| Crystal | Space group | Case | Method | Remark | Result |
|---|---|---|---|---|---|
| tetragonal YPS4 | I41/acd, no. 142 | H_i | hybrid DFT (HSE06) | - | E(+1/-1) - E_VBM 2.19 eV; E_CBM - E(+1/-1) 1.02 eV |
| 3R-MoSeS | - | Cr_Mo | r²SCAN+rVV10 with HSE06 band edges | - | acceptor ionization energy (0/-1) 0.81 eV; E_CBM - E(0/-1) 0.57 eV; E(-1/-2) - E_VBM 1.30 eV; E_CBM - E(-1/-2) 0.08 eV |
| rhombohedral InAlSb2 | R3m, no. 160 | O_Sb, site 3a at 0 0 0.62 | r²SCAN+rVV10 with HSE06 band edges | - | E(+1/-1) - E_VBM 0.24 eV; E_CBM - E(+1/-1) 0.92 eV |
| monoclinic Ba3Si4P6 | P21/m, no. 11 | O_P, site 4f at 0.29 0.0 0.18 | r²SCAN with HSE06 band edges | - | E(+1/0) - E_VBM 1.07 eV; donor ionization energy (+1/0) 0.01 eV |
| defect chalcopyrite HgAl2Se4 | - | Si_Al, site 2c at 0 0.5 0.25 | hybrid DFT (HSE06) | - | E(+1/0) - E_VBM 2.39 eV; donor ionization energy (+1/0) 0.02 eV |
| wolframite-type ScTaO4 | P2/c, no. 13 | Ta_i | DD-RSH-CAM | further charges may be stable | E(+1/0) - E_VBM 5.41 eV; donor ionization energy (+1/0) 1.67 eV; acceptor ionization energy (0/-1) 5.65 eV; E_CBM - E(0/-1) 1.42 eV; E(-1/-2) - E_VBM 5.94 eV; E_CBM - E(-1/-2) 1.14 eV |
| tetragonal BaAl2Te4 | P4/nbm, no. 125 | V_Al, site 2d at 0.75 0.25 0.5 | r²SCAN+rVV10 with HSE06 band edges | - | E(+1/0) - E_VBM 0.80 eV; donor ionization energy (+1/0) 1.45 eV; acceptor ionization energy (0/-1) 1.11 eV; E_CBM - E(0/-1) 1.14 eV; E(-2/-3) - E_VBM 1.92 eV; E_CBM - E(-2/-3) 0.33 eV |
| ZrSi2O6 | C2/c | O vacancy, site 8f at 0.14 0.5 0.96 | DD-RSH-CAM | further charges may be stable | E(+2/0) - E_VBM 5.59 eV; E_CBM - E(+2/0) 3.58 eV; acceptor ionization energy (0/-1) 8.06 eV; E_CBM - E(0/-1) 1.12 eV |
| geikielite (MgTiO3) | R-3, no. 148 | Cl_O | r²SCAN with HSE06 band edges | further charges may be stable | E(+1/0) - E_VBM 4.05 eV; donor ionization energy (+1/0) 1.26 eV |
| delafossite CuRhO2 | - | V_O | hybrid DFT (HSE06) | - | acceptor ionization energy (0/-1) 1.87 eV; E_CBM - E(0/-1) 0.38 eV |
| monoclinic LaAg3P2S8 | C2/c, no. 15 | Mg_La | hybrid DFT (HSE06) | - | acceptor ionization energy (0/-1) 0.50 eV; E_CBM - E(0/-1) 2.54 eV |
| periclase (MgO) | - | nearest-neighbor Al_Mg–B_Mg pair | hybrid DFT (HSE06) | Al_Mg–B_Mg(-1) has rearranged away from the named sites; Al_Mg–B_Mg(-3) can rearrange into a lower defect; Al_Mg–B_Mg(-3) has rearranged away from the named sites; the host may rearrange around Al_Mg–B_Mg(-3); some electrons of Al_Mg–B_Mg(-3) may be the host's own; Al_Mg–B_Mg can rearrange into a lower defect | E(-1/-3) - E_VBM 6.32 eV; E_CBM - E(-1/-3) 0.22 eV |